r²SCAN predicts that Ga3Au4La in P4/mmm, No. 123 has an elastic constant (C11) of 140 GPa, an elastic constant (C12) of 59.6 GPa, an elastic constant (C13) of 87.1 GPa, an elastic constant (C33) of 167 GPa, an elastic constant (C44) of 19.4 GPa and an elastic constant (C66) of 15.8 GPa. r²SCAN predicts that YSeF in Cmcm, No. 63 has an elastic constant (C11) of 187 GPa, an elastic constant (C12) of 29.7 GPa, an elastic constant (C13) of 28.0 GPa, an elastic constant (C22) of 70.7 GPa, an elastic constant (C23) of 31.5 GPa and an elastic constant (C33) of 137 GPa. r²SCAN predicts that MnBaAsF in P4/nmm, No. 129 has an elastic constant (C11) of 108 GPa, an elastic constant (C12) of 18.5 GPa, an elastic constant (C13) of 38.1 GPa, an elastic constant (C33) of 75.6 GPa, an elastic constant (C44) of 35.7 GPa and an elastic constant (C66) of 29.0 GPa. r2SCAN and PBEsol+U predicts that MnZn4Se4S in Imm2, No. 44 has an elastic constant (C11) of 108 GPa, an elastic constant (C12) of 32.3 GPa, an elastic constant (C13) of 53.8 GPa, an elastic constant (C22) of 107 GPa, an elastic constant (C23) of 53.5 GPa and an elastic constant (C33) of 87.7 GPa. r²SCAN gives Ti4Lu2O11 in C2/c, No. 15 an elastic constant (C44) of 72.3 GPa, an elastic constant (C55) of 65.6 GPa, an elastic constant (C66) of 84.0 GPa, an elastic constant (C15) of -2.9 GPa, an elastic constant (C25) of -2.8 GPa and an elastic constant (C35) of -1.1 GPa. r²SCAN gives monoclinic InVO4 in C2/m an elastic constant (C46) of -0.9 GPa. r2SCAN+U gives Fe4CoBi5O15 in P1, No. 1 an elastic constant (C11) of 138 GPa, an elastic constant (C12) of 62.9 GPa, an elastic constant (C13) of 73.8 GPa, an elastic constant (C22) of 165 GPa, an elastic constant (C23) of 52.4 GPa and an elastic constant (C33) of 81.4 GPa. r2SCAN+rVV10 gives Cu2Cs3Br5 in Pnma, No. 62 an elastic constant (C44) of 4.8 GPa, an elastic constant (C55) of 6.9 GPa and an elastic constant (C66) of 6.2 GPa. r2SCAN+rVV10 gives C11H6ClMnO4S in P-1, No. 2 an elastic constant (C45) of -0.2 GPa, an elastic constant (C46) of 1.2 GPa and an elastic constant (C56) of 1.3 GPa. r2SCAN+rVV10 predicts that C13H14Cl2N4OZn in P2/c has an elastic constant (C11) of 20.0 GPa, an elastic constant (C12) of 7.6 GPa, an elastic constant (C13) of 14.0 GPa, an elastic constant (C22) of 26.5 GPa, an elastic constant (C23) of 10.0 GPa and an elastic constant (C33) of 23.2 GPa. r²SCAN predicts that VHoB4 in Pbam, No. 55 has an elastic constant (C44) of 227 GPa, an elastic constant (C55) of 223 GPa and an elastic constant (C66) of 235 GPa. r²SCAN predicts that Cu3Ni3Ti2 in R32, No. 155 has an elastic constant (C11) of 255 GPa, an elastic constant (C12) of 132 GPa, an elastic constant (C13) of 146 GPa, an elastic constant (C33) of 258 GPa, an elastic constant (C44) of 66.0 GPa and an elastic constant (C14) of 27.3 GPa. r²SCAN gives ScCa2SbO6 in P2_1/c, No. 14 an elastic constant (C11) of 271 GPa, an elastic constant (C12) of 118 GPa, an elastic constant (C13) of 92.6 GPa, an elastic constant (C22) of 297 GPa, an elastic constant (C23) of 92.4 GPa and an elastic constant (C33) of 297 GPa. r²SCAN predicts that V3NiPt4 in Pmmm has an elastic constant (C11) of 319 GPa, an elastic constant (C12) of 160 GPa, an elastic constant (C13) of 177 GPa, an elastic constant (C22) of 360 GPa, an elastic constant (C23) of 150 GPa and an elastic constant (C33) of 306 GPa. r2SCAN+rVV10 predicts that Bi8Te9 in R-3m, No. 166 has an elastic constant (C11) of 71.8 GPa, an elastic constant (C12) of 20.0 GPa, an elastic constant (C13) of 21.1 GPa, an elastic constant (C33) of 34.2 GPa, an elastic constant (C44) of 22.6 GPa and an elastic constant (C14) of -12.1 GPa. r²SCAN predicts that Cu4CaP2 in P4_2/mnm, No. 136 has an elastic constant (C11) of 185 GPa, an elastic constant (C12) of 79.5 GPa, an elastic constant (C13) of 75.2 GPa, an elastic constant (C33) of 208 GPa, an elastic constant (C44) of 66.4 GPa and an elastic constant (C66) of 60.2 GPa. r²SCAN gives GaLi5S4 in P2_1/m, No. 11 an elastic constant (C46) of -11.9 GPa. r²SCAN predicts that RhIrB2O6 in R-3, No. 148 has an elastic constant (C11) of 471 GPa, an elastic constant (C12) of 183 GPa, an elastic constant (C13) of 176 GPa, an elastic constant (C33) of 245 GPa, an elastic constant (C44) of 135 GPa and an elastic constant (C14) of 53.1 GPa. r2SCAN+rVV10 gives C7H13O8N in P1 an elastic constant (C24) of 6.7 GPa, an elastic constant (C25) of -6.1 GPa, an elastic constant (C26) of -17.4 GPa, an elastic constant (C34) of 4.3 GPa, an elastic constant (C35) of -6.9 GPa and an elastic constant (C36) of -4.7 GPa. r2SCAN+rVV10 gives TiBaSe2S in P4/mmm, No. 123 an elastic constant (C11) of 113 GPa, an elastic constant (C12) of 44.9 GPa, an elastic constant (C13) of 50.5 GPa, an elastic constant (C33) of 140 GPa, an elastic constant (C44) of 40.7 GPa and an elastic constant (C66) of 29.2 GPa. r²SCAN predicts that orthorhombic perovskite HfBaS3 has an elastic constant (C44) of 36.5 GPa, an elastic constant (C55) of 31.6 GPa and an elastic constant (C66) of 46.1 GPa. r2SCAN+rVV10 predicts that köttigite (Zn3(AsO4)2·8H2O) has an elastic constant (C44) of 28.1 GPa, an elastic constant (C55) of 41.4 GPa, an elastic constant (C66) of 21.7 GPa, an elastic constant (C15) of 12.8 GPa, an elastic constant (C25) of -2.7 GPa and an elastic constant (C35) of 5.9 GPa. r2SCAN+rVV10 predicts that BaAgBiS3 in P21/m has an elastic constant (C11) of 57.4 GPa, an elastic constant (C12) of 38.0 GPa, an elastic constant (C13) of 32.7 GPa, an elastic constant (C22) of 102 GPa, an elastic constant (C23) of 32.1 GPa and an elastic constant (C33) of 94.2 GPa. r²SCAN gives ZrNi6Ga6 in Immm an elastic constant (C44) of 64.6 GPa, an elastic constant (C55) of 85.2 GPa and an elastic constant (C66) of 71.0 GPa.